{"compound": "AuPtRuV", "space_group": "Pmmm", "system": "ε_biax = -1.5% in the (100) plane", "method": "PBEsol+DMFT", "electronic heat capacity coefficient γ [mJ/(mol K²)]": 21.100}
{"compound": "GaPd₂LaGe", "space_group": "P4/nmm", "system": "(100) surface, film thickness 6.5 Å", "method": "PBEsol+DMFT", "electronic heat capacity coefficient γ [mJ/(mol K²)]": 7.815}
{"compound": "CuPt₂Co₄", "space_group": "R-3m", "system": "(11-20) surface, film thickness 5.2 Å", "method": "PBEsol+DMFT", "electronic heat capacity coefficient γ [mJ/(mol K²)]": 197.40}
{"compound": "PtNi2Cu3", "space_group": "P-6m2", "method": "PBEsol+DMFT", "electronic heat capacity coefficient γ [mJ/(mol K²)]": 18.984}
{"compound": "AuCo₂Zr₃", "space_group": "P4/mmm", "method": "PBEsol+DMFT", "electronic heat capacity coefficient γ [mJ/(mol K²)]": 24.744}
{"compound": "CoAlGe", "space_group": "P4/nmm", "method": "PBEsol+DMFT", "electronic heat capacity coefficient γ [mJ/(mol K²)]": 5.232}
{"compound": "NiSi₂", "space_group": "Fm-3m", "system": "applied [110]–[001] shear of +4.5%", "method": "PBEsol+DMFT", "electronic heat capacity coefficient γ [mJ/(mol K²)]": 2.172}
{"compound": "Ag₅Ni₄", "space_group": "I4/mmm", "method": "PBEsol+DMFT", "electronic heat capacity coefficient γ [mJ/(mol K²)]": 58.140}
{"compound": "VTa₃", "space_group": "Fm-3m", "system": "(110) surface, film thickness 4.5 Å", "method": "PBEsol+DMFT", "electronic heat capacity coefficient γ [mJ/(mol K²)]": 16.200}
{"compound": "CoTiGe", "space_group": "P-62m", "system": "at 10 GPa", "method": "PBEsol+DMFT", "electronic heat capacity coefficient γ [mJ/(mol K²)]": 8.019}
{"compound": "ZrVCN", "space_group": "P4/nmm", "method": "PBEsol+DMFT", "electronic heat capacity coefficient γ [mJ/(mol K²)]": 5.336}
{"compound": "CrP", "space_group": "Cmcm", "method": "PBEsol+DMFT", "electronic heat capacity coefficient γ [mJ/(mol K²)]": 6.236}
{"compound": "AlCoSc₂", "space_group": "P4/mmm", "system": "at the lattice parameters of Sc₂CoIn", "method": "PBEsol+DMFT", "electronic heat capacity coefficient γ [mJ/(mol K²)]": 11.536}
{"compound": "GaZnCr₄", "space_group": "P4/nmm", "method": "PBEsol+DMFT", "remark": "not the ground state", "electronic heat capacity coefficient γ [mJ/(mol K²)]": 25.866}
{"compound": "L21 CuNi₂Sb", "method": "PBEsol+DMFT", "electronic heat capacity coefficient γ [mJ/(mol K²)]": 5.384}
{"compound": "PtNiPd₄", "space_group": "P1", "method": "PBEsol+DMFT", "electronic heat capacity coefficient γ [mJ/(mol K²)]": 35.430}
{"compound": "MoTa₂Si₂", "space_group": "P4/mbm", "method": "PBEsol+DMFT", "electronic heat capacity coefficient γ [mJ/(mol K²)]": 7.535}
{"compound": "RhSrBaO₃", "space_group": "C2/m", "system": "(100) surface, film thickness 6.5 Å", "method": "PBEsol+DMFT", "electronic heat capacity coefficient γ [mJ/(mol K²)]": 13.254}
{"compound": "Al₃Rh₄Mg", "space_group": "P4/mmm", "method": "PBEsol+DMFT", "electronic heat capacity coefficient γ [mJ/(mol K²)]": 3.360}
{"compound": "Mg2RhCoSb2", "space_group": "Ibam", "method": "PBEsol+DMFT", "electronic heat capacity coefficient γ [mJ/(mol K²)]": 19.710}
{"compound": "cubic V₃Si", "method": "PBEsol+DMFT", "electronic heat capacity coefficient γ [mJ/(mol K²)]": 25.288, "lab value": "Sommerfeld coefficient 56 mJ/(mol K²) (A15, unirradiated, derived from upper critical field slope, Hc2 slope and resistivity)"}
{"compound": "SnNbHfS₆", "space_group": "Cm", "method": "PBEsol+DMFT", "electronic heat capacity coefficient γ [mJ/(mol K²)]": 6.345}
{"compound": "TiHg", "system": "(101) film, about 14 Å thick, with Ag for the outermost Hg", "method": "PBEsol+DMFT", "electronic heat capacity coefficient γ [mJ/(mol K²)]": 12.036}
{"compound": "Fe₂Mg₂Ge₂N", "space_group": "C2/m", "system": "ε_biax = +1.5% in the (010) plane", "method": "PBEsol+DMFT", "electronic heat capacity coefficient γ [mJ/(mol K²)]": 14.798}
{"compound": "NiFe₂Ta", "space_group": "P4/mmm", "system": "at 2.5 GPa", "method": "PBEsol+DMFT", "electronic heat capacity coefficient γ [mJ/(mol K²)]": 33.348}
{"compound": "Fe₂TeSeS₂", "space_group": "Pm", "method": "PBEsol+DMFT", "electronic heat capacity coefficient γ [mJ/(mol K²)]": 1.860}
{"compound": "TaTi₂Si₂", "space_group": "P4/mbm", "method": "PBEsol+DMFT", "electronic heat capacity coefficient γ [mJ/(mol K²)]": 5.965}
{"compound": "MoW₂Ta", "space_group": "Immm", "method": "PBEsol+DMFT", "electronic heat capacity coefficient γ [mJ/(mol K²)]": 3.732}
{"compound": "V₂Sn₂STe₇", "space_group": "P3m1", "method": "PBEsol+DMFT", "electronic heat capacity coefficient γ [mJ/(mol K²)]": 44.72}
{"compound": "NiPdSb", "space_group": "F-43m", "method": "PBEsol+DMFT", "electronic heat capacity coefficient γ [mJ/(mol K²)]": 5.193}
{"compound": "Sc3FeN", "space_group": "Pm-3m", "method": "PBEsol+DMFT", "electronic heat capacity coefficient γ [mJ/(mol K²)]": 41.940}
{"compound": "Ga₄FeSc₂Ge₂", "space_group": "I4/mmm", "method": "PBEsol+DMFT", "electronic heat capacity coefficient γ [mJ/(mol K²)]": 9.558}